[measured] MnPd3 (I4/mmm, powder, long-period Cu3Au-type superlattice, for Mn): ordered moment = 4.1 μB
[measured] NdTiO3 (Pnma, perovskite, for Ti, 4 K): ordered moment = 0.45 μB
[measured] Mn (γ, for Mn): ordered moment = 2.4 μB
[measured] UPt3 (possibly not intrinsic, for U, along b): ordered moment = 0.02 μB